compound, functional, remark, extinction coefficient k at 193 nm
wolframite-type MoO4Zn, DFT-r2SCAN, doubtful: two programs disagree under PBEsol, 0.876